## SrSn3 [P4mm]
r²SCAN results
per-atom electron population of the occupied Sn(5s) states: 1.7
band center ε_5s − E_F of occupied Sn states: -7.01 eV
per-atom electron population of the occupied Sn(5p) states: 2.7
band center ε_5p − E_F of occupied Sn states: -2.74 eV

## Cd3Zn3Se5Te [P3m1], I substituting for Se (site 2 of 5), 1 in 15
GAM results
computed largest energy gap near the Fermi level: 0.330 eV
computed gap between the highest occupied and lowest unoccupied levels: 0.000 eV

## SrMgSb2 [P4/nmm]
r²SCAN+rVV10 results
interband contribution to ε_2 at 3 eV: 13
interband contribution to ε_2 at 5 eV: 8.3

## Ca2Ag3TaO6 [C2/m], hole transport
HSE06 with spin–orbit coupling results
thermoelectric power at 300 K and a carrier density of 1e+18 cm⁻³: 792 uV/K
thermoelectric power at 300 K and a carrier density of 1e+19 cm⁻³: 594 uV/K
thermoelectric power at 300 K and a carrier density of 1e+20 cm⁻³: 396 uV/K
thermoelectric power at 300 K and a carrier density of 1e+21 cm⁻³: 200 uV/K

## Al3Ir on amorphous SiO2
r²SCAN with HSE06 band edges results
remark: a learned potential made the glass; doubtful
Schottky barrier height for holes: 5.34 eV

## Ta3RuN [Cmcm]
r²SCAN results
optical dielectric constant (real part, 633 nm): 3.4
optical dielectric constant (imaginary part, 633 nm): 26

## Nb2ZnIn [P4/mmm]
r²SCAN results
volume per atom: 17.7 Å^3/atom

## NbZn2 [Fd-3m]
r²SCAN results
distance between nearest zinc atoms: 2.50 angstrom
nearest-neighbour bond length d(Nb–Zn): 2.93 angstrom

## NiPd6Ag [P4/mmm]
r²SCAN results
saturation magnetization: 0.26 T

## Ca3Ga2P4 [C2/c], interstitial P (P_i), in the growth that favours it most
r²SCAN with HSE06 band edges results
remark: further charges may be stable
formation energy E_f of the defect with charge +1 for a Fermi level at the top of the valence band: 1.27 eV
formation energy E_f of the defect with charge 0 for a Fermi level at the top of the valence band: 1.74 eV
formation energy E_f of the defect with charge -1 for a Fermi level at the top of the valence band: 2.21 eV

## AgAuAl2O4 [P-6m2], conduction electrons
r²SCAN with spin–orbit coupling results
remark: The undoped crystal's own electrons and holes change the coefficient by 10 μV/K or more up to 10¹⁸ per cm³ at 600 K and up to 10¹⁹ at 900 K, and the second set's often at heavier doping and lower temperature too. Those values hang on the gap, and on giving electrons and holes the same relaxation time. r2SCAN usually makes a gap too narrow. HSE06 gives these bands a gap of 1.36 eV
thermoelectric power at 900 K and a carrier density of 1e+18 cm⁻³: -77 uV/K
thermoelectric power at 900 K and a carrier density of 1e+19 cm⁻³: -293 uV/K
thermoelectric power at 900 K and a carrier density of 1e+20 cm⁻³: -212 uV/K
thermoelectric power at 900 K and a carrier density of 1e+21 cm⁻³: -58 uV/K

## Li15Mn4O(PO4)3P4 [P2]
HSE results
maximum local magnetic moment: 4.21 Bohr magnetons
saturation magnetization: 0.00 T
lowest energy among non-FM spin configurations, referenced to FM: -339 meV per magnetic atom